Calculated properties

1. Ni3AuZn2 in No. 123: r2SCAN shear modulus 48.7 GPa, Young's modulus 134 GPa, Poisson ratio 0.37, density 11.3 g/cm³, hydrostatic bulk modulus 176 GPa, universal anisotropy index 8.7